DFT results

According to r2SCAN+rVV10, RbOs₂O₈ in P1̄ has a V/N of 16.2 A^3/atom. At the r²SCAN level, SrRh₂O₄ in I4₁ shows a V/N of 13.1 A^3/atom.